[r²SCAN] Y2Te3 (P-4m2): cell volume V (5 atoms) = 158.6 Å³
[PBE] LiCl (P6_3mc): cell volume V = 84.09 Å³, number of formula units Z = 2, volume per atom = 21.02 Å³
[r2SCAN+rVV10] V2MoO8 (P1): cell volume V = 180.7 Å³, number of atoms in the cell = 11
[PBE] Ta2V2CN3 (C2/m): cell volume V (16 atoms) = 156.5 Å³
[LDA] tetragonal PbTiO3 (P4mm): cell volume V (5 atoms) = 60.62 Å³
[r2SCAN+rVV10] Na3MoO3N (Cm): cell volume V = 249.8 Å³, number of formula units Z = 2, volume per atom = 15.61 Å³
[r2SCAN+D3] Hg8Br3Cl (Cm): cell volume V = 665.0 Å³, number of formula units Z = 2
[r²SCAN] PtZn3 (I4/mmm): cell volume V (Z = 2) = 111.6 Å³, volume per atom = 13.95 Å³
[r2SCAN+rVV10] KNiAs (P63/mmc): cell volume V (Z = 2) = 138.8 Å³
[BLYP] NbSiSb (P4/nmm): cell volume V (6 atoms) = 118.3 Å³
[r2SCAN+U] CrNbO4 (I4_1md): cell volume V (24 atoms) = 261.6 Å³
[PET-OMat-S+D3(BJ) (machine-learned potential)] Ga2SeS (P3m1): cell volume V = 367.1 Å³, number of formula units Z = 4